Computed values

Task: estimate the r2SCAN result for the (100) surface of Sr2BN2Cl (space group Pnma) (ending in Cl over Sr).
Answer: empty surface states below conduction bottom 0.19 eV and tensile surface stress averaged over directions 1.0 N/m

Task: estimate the r2SCAN result for a substitutional Te impurity at the S site (TeS) in LaPd3S4 (space group Pm-3n, No. 223) (1 out of 16).
Answer: calculated gap between filled and empty levels 0.000 eV

Q: What does r2SCAN give for the cubic perovskite cesium strontium trifluoride (210) surface (terminated by SrF2 over CsF, from the bulk band edges)?
A: The surface ionization energy is 7.01 eV.

Q: What does r2SCAN give for the Mg6SeS5 (111) surface (space group C2/m, No. 12) (terminated by Mg2S2 over Mg2SeS)?
A: The tensile surface stress averaged over directions is 0.7 N/m.